DFT results

## rhombohedral LaAlO3 in R-3c, temperature: 600
Boltzmann equation in the hybrid HSE06 results
orientationally averaged κ$_{ph}$ at T = 600 K from the BTE with HSE06 force constants: 4.98 W m-1 K-1
smallest eigenvalue of κ$_{lat}$ (HSE06, phonon BTE, T = 600 K): 4.64 W m-1 K-1
max/min LTC anisotropy at 600 K (DFT-HSE06 + BTE): 1.22
mean frequency-normalised phonon linewidth at 600 K from HSE06 Boltzmann transport: 4.90 %
κ$_C$/(κ$_P$ + κ$_C$) at 600 K (phonon BTE, HSE06): 20.00 %